DFT results

compound, space group, theory, calculated derivative of the smallest direct gap with respect to ln V [eV], bulk modulus B [GPa]
WMo2S6, P-6m2, r²SCAN+rVV10, -1.13, 36.2